Simulation summary

With MACE-MPA-0 (machine-learned potential), we obtain for IrCo<sub>3</sub>Fe<sub>2</sub>Ti<sub>6</sub> (I4mm) a cell volume per atom of 13.6 Å³ per atom. Calculations on CdCuAgSiS<sub>4</sub> (I-4) with r2SCAN yield an RMS displacement per Cartesian direction of Ag atoms at 0 K of 5.4 pm, an RMS displacement per Cartesian direction of Ag atoms at 300 K of 16.0 pm, an RMS displacement per Cartesian direction of Cd atoms at 0 K of 4.7 pm and an RMS displacement per Cartesian direction of Cd atoms at 300 K of 13.0 pm. With r2SCAN, we obtain for CuTa<sub>2</sub> (I4/mcm) an interband imaginary permittivity ε″ at 3 eV of 17 and an interband imaginary permittivity ε″ at 5 eV of 12. Calculations on SrSiS<sub>3</sub> (P2<sub>1</sub>/c) with r2SCAN+rVV10 yield an average Sr Bader charge of 1.59 e, an average Si Bader charge of 2.69 e and an average S Bader charge of -1.43 e. Calculations on an In(001)/Ni<sub>3</sub>Si(100) stack, fit 4 with r2SCAN+rVV10 yield an interfacial work of separation of 3.49 J/m², a d<sub>min</sub> (film–substrate) of 2.63 Å and a contact potential across the interface of -0.941 eV. Calculations on calcium ferrite-type Al<sub>2</sub>CaO<sub>4</sub> with HSE06 yield a calculated electronic band gap of 6.75 eV. Calculations on a (10-10) film of Ag<sub>6</sub>LaSr<sub>2</sub> (thickness ≈ 14 Å, indexed as {11-20} in the underlying hexagonal cell, Cu substituted for the outermost Ag) with HSE06 yield an electron work function of 2.93 eV. With r2SCAN, we obtain for AuAgBa<sub>4</sub>O<sub>6</sub> (Cmcm) (at a temperature of 600 K) a 3rd-order/2nd-order force ratio in percent for thermal displacements with classical statistics of 27, a percentage contribution of four-phonon processes to the scattering of heat-carrying phonons of 16 and a percent of lattice heat conduction due to interband phonon tunneling of 27.